First-principles data

With r2SCAN, we obtain for Ti4H3 (No. 141) a cell volume (28 atoms) of 309.7 Å³.
With PET-OMat-S (machine-learned potential), we obtain for GaRu2Mn (No. 166) a volume of the conventional unit cell (hexagonal axes) of 161.2 Å³ and a number of formula units Z of 3.
Calculations on TlMo3Te3 (No. 176) with SevenNet-l3i5 (machine-learned potential) yield a volume of the unit cell of 381.1 Å³ and a number of formula units Z of 2.
With r2SCAN+rVV10, we obtain for Zn2GeSe4 (I-42m) a volume of the conventional unit cell of 335.7 Å³ and a number of atoms in the cell of 14.
Calculations on Be3Hg2SSe4 (R3m) with PET-OMAD-S (machine-learned potential) yield a conventional cell volume (hexagonal axes, Z = 3) of 615.1 Å³.
Calculations on Al2B4SbPAs4 (No. 8) with r2SCAN yield a cell volume V of 405.5 Å³ and a number of formula units Z of 2.
With MACE-MPA-0 (machine-learned potential), we obtain for beta-PdBi2 a cell volume V of 153.0 Å³ and a number of atoms in the cell of 6.
Calculations on Zn5S3Se2 (No. 160) with PET-MAD-S 1.6 (machine-learned potential) yield a cell volume V (hexagonal axes) of 624.6 Å³ and a number of formula units Z of 3.
Calculations on Nb2ZrN3 (P2/m) with r2SCAN yield a cell volume V (Z = 2) of 133.9 Å³.
With HSE06, we obtain for SnMoHf (No. 139) a cell volume V (12 atoms) of 241.4 Å³.
With PET-MAD-S 1.6 (machine-learned potential), we obtain for Ca2TeO (No. 123) a cell volume V of 98.03 Å³, a number of atoms in the cell of 4 and a volume per atom of 24.51 Å³.
Calculations on boron diselenide (No. 14) with r2SCAN+rVV10 yield a cell volume of 574.3 Å³ and a number of atoms in the cell of 24.
Calculations on Nb2ThCaO8 (No. 5) with r2SCAN yield a unit cell volume of 313.0 Å³ and a number of formula units Z of 2.
Calculations on Pd3NiGe4 (No. 6) with r2SCAN yield a volume of the unit cell of 123.7 Å³ and a number of atoms in the cell of 8.
Calculations on Pd2Mg2LiSb2 (No. 115) with r2SCAN yield a cell volume V of 130.9 Å³ and a number of atoms in the cell of 7.
Calculations on W2Co4Si3Ge (No. 38) with LDA yield a volume of the conventional unit cell of 243.0 Å³, a number of formula units Z of 2 and a volume per atom of 12.15 Å³.